Computed values

Task: estimate the DFT-r2SCAN result for Mg4GaBi2 (P1, No. 1).
Answer: g(EF) 0.16 per eV per atom

Q: What does DFT-r2SCAN give for Zr7As4 (C2/m, No. 12)?
A: The g(EF) is 0.61 per eV per atom.

Q: What does DFT-r2SCAN give for BiTiS2 (R-3m, No. 166)?
A: The g(EF) is 0.55 per eV per atom.

Q: What does DFT-r2SCAN give for Li3Pu2ZrS6 (C2/m, No. 12)?
A: The g(EF) is 0.40 per eV per atom.

Task: estimate the DFT-r2SCAN result for CoGe (P63/mmc).
Answer: g(EF) 0.54 per eV per atom

Q: What does DFT-r2SCAN give for CaLa2Pd2 (P4/mbm)?
A: The g(EF) is 0.81 per eV per atom.

Q: What does DFT-r2SCAN give for CaSc2In2 (P4/mbm, No. 127)?
A: The g(EF) is 0.54 per eV per atom.

Task: estimate the DFT-r2SCAN result for V6MoAl (Pm-3, No. 200).
Answer: g(EF) 0.93 per eV per atom

Q: What does DFT-r2SCAN give for Ta2RuRh (I4/mmm, No. 139)?
A: The g(EF) is 1.02 per eV per atom.

Task: estimate the DFT-r2SCAN result for RuIr3Ga4 (Pmmm, No. 47).
Answer: g(EF) 0.18 per eV per atom

Q: What does DFT-r2SCAN give for Co4NiAl5 (P4/mmm)?
A: The g(EF) is 0.30 per eV per atom.

Task: estimate the DFT-r2SCAN result for Sc5Zn24 (I-43m, No. 217).
Answer: g(EF) 0.30 per eV per atom

Task: estimate the DFT-r2SCAN result for V6Ga2C (I4/mmm, No. 139).
Answer: g(EF) 0.42 per eV per atom

Task: estimate the DFT-r2SCAN result for TiV12Al3 (Pmmm, No. 47).
Answer: g(EF) 0.95 per eV per atom

Task: estimate the DFT-r2SCAN result for HfTiNi (Cmcm, No. 63).
Answer: g(EF) 0.73 per eV per atom

Task: estimate the DFT-r2SCAN result for Sr2MgPt4Ge3 (P-4m2, No. 115).
Answer: g(EF) 0.53 per eV per atom

Q: What does DFT-r2SCAN give for La4CuGa (P2_1/m, No. 11)?
A: The g(EF) is 0.89 per eV per atom.

Task: estimate the DFT-r2SCAN result for CaGe2 (P63mc).
Answer: g(EF) 0.093 per eV per atom

Task: estimate the DFT-r2SCAN result for VMnB2 (Pnma, No. 62).
Answer: g(EF) 0.51 per eV per atom

Task: estimate the DFT-r2SCAN result for DyFe2Ge2 (I4/mmm, No. 139).
Answer: g(EF) 0.32 per eV per atom

Task: estimate the DFT-r2SCAN result for ScMnGe (P-62m, No. 189).
Answer: g(EF) 0.61 per eV per atom

Task: estimate the r²SCAN+rVV10 result for CaLa2ScBi4 (P2/m).
Answer: g(EF) 0.46 per eV per atom

Task: estimate the DFT-r2SCAN result for Ca2Ir2ZnIn3 (Cm, No. 8).
Answer: g(EF) 0.46 per eV per atom

Task: estimate the DFT-r2SCAN result for Sc3PdPtIn3 (P-6, No. 174).
Answer: g(EF) 0.54 per eV per atom

Task: estimate the DFT-r2SCAN result for Hf2Pd9Te (P4/mmm, No. 123).
Answer: g(EF) 0.47 per eV per atom

Task: estimate the DFT-r2SCAN result for La2Au4Al3Ge (P-4m2, No. 115).
Answer: g(EF) 0.51 per eV per atom

Q: What does DFT-r2SCAN give for Pd15Cu4Ag (P4/mmm, No. 123)?
A: The g(EF) is 1.06 per eV per atom.

Task: estimate the DFT-r2SCAN result for BaPdAu (P-6m2, No. 187).
Answer: g(EF) 0.34 per eV per atom

Q: What does DFT-r2SCAN give for Ba2Mg6Ag3 (P-62m, No. 189)?
A: The g(EF) is 0.62 per eV per atom.

Q: What does DFT-r2SCAN give for Sc2MgRh4Ga (R-3m, No. 166)?
A: The g(EF) is 0.34 per eV per atom.

Task: estimate the DFT-r2SCAN result for SrTcPH (P4/nmm, No. 129).
Answer: g(EF) 0.42 per eV per atom

Q: What does DFT-r2SCAN give for copper silver selenide (C2/m, No. 12)?
A: The g(EF) is 0.048 per eV per atom.